Simulation summary

CsSrRu4Ge2As2 (P4/mmm) / r²SCAN / mean atomic volume 22.0 Å3/atom
ScSbF6 (C2/m), on the lattice of InSbF6 / LDA / theoretical band gap E<sub>g</sub> 4.17 eV
trigonal SrPdPt<sub>2</sub>Si<sub>2</sub> (P-3m1, trigonal) / r²SCAN / ΔE<sub>f</sub> -0.90 eV per atom
monoclinic La<sub>6</sub>As<sub>5</sub>Se (C2/m, monoclinic) / r²SCAN / theoretical band gap E<sub>g</sub> 0.00 eV
rhombohedral V<sub>2</sub>AuC (R-3m, rhombohedral) / r2SCAN+SOC / mean atomic volume 12.4 Å3/atom
monoclinic Cd<sub>2</sub>AsCl<sub>2</sub> (P2<sub>1</sub>/c, monoclinic), self-trapped electron polaron / r2SCAN+rVV10 (remark: no self-trapped carrier was found) / polaron stabilization energy 0.00 eV
K3Ce2HfSe6 (C2/m) / r2SCAN+rVV10 / size of the spin moment per cerium atom with spin-orbit interaction included 1.09 Bohr magnetons / size of the spin moment per hafnium atom with spin-orbit interaction included 0.17 Bohr magnetons
hexagonal CaZn<sub>2</sub> (P6<sub>3</sub>/mmc, hexagonal) / r²SCAN / maximum phonon wavenumber 213 cm⁻¹ / mean phonon frequency 130 cm⁻¹ / Debye temperature Θ<sub>D</sub> based on the mean phonon frequency ⟨ω⟩ 250 K / width of the widest forbidden frequency range between phonon bands 0 cm⁻¹ / vibrational zero-point energy 24.3 meV per atom / c<sub>V</sub>(298 K) 0.422 kJ/(kg K)